- Cu3Au-type Pt3Sn: r²SCAN incompressibility 222 GPa
- NaAgAu2Ti2O6 (space group C2/m): r²SCAN incompressibility 126 GPa
- Ag2NiInF7 (space group Imma): r2SCAN+U incompressibility 77 GPa
- HfZr4Hg (space group P4/mmm), lattice parameters set to HfZr4Zn values: r²SCAN incompressibility 111 GPa
- TiCuSiP (space group P4/nmm): r²SCAN incompressibility 144 GPa
- Sc6CuTe2 (space group P-62m): r²SCAN incompressibility 76 GPa
- C2N2Se3 (space group Pnma), lattice parameters set to C2N2S3 values: SevenNet-l3i5+D3(BJ) (machine-learned potential) (remark: doubtful: it relaxed to a cell whose proportions differ from the given one's by over 8%) incompressibility 26 GPa
- Nb6AgAu3 (space group Amm2): r²SCAN incompressibility 178 GPa
- Ta6NbRu5 (space group Immm): r²SCAN incompressibility 256 GPa
- TaNb4Mn5 (space group P4/mmm): r²SCAN incompressibility 236 GPa
- Cs4FeO3 (space group P-1): r2SCAN+U+rVV10 incompressibility 30 GPa
- Mg3AsP (space group P3m1): r2SCAN+rVV10 incompressibility 63 GPa
- Sc4SiSe2 (space group Cmcm): r²SCAN incompressibility 83 GPa
- InSbSe2 (space group R-3m): r2SCAN+rVV10 incompressibility 45 GPa
- Cu2HgSnS4 (space group I-42m): r²SCAN incompressibility 71 GPa
- Al4PAs2Sb (space group I-42m): GGA-PBEsol incompressibility 70 GPa
- La2YAg (space group I4/mmm): r²SCAN incompressibility 37 GPa
- GaAlSb2 (space group Pmm2): PET-OMAD-S+D3(BJ) (machine-learned potential) incompressibility 55 GPa
- Sc5IrAg4 (space group P4/mmm): r²SCAN incompressibility 100 GPa
- BaAg2TiF8 (space group P2/m): r²SCAN incompressibility 41 GPa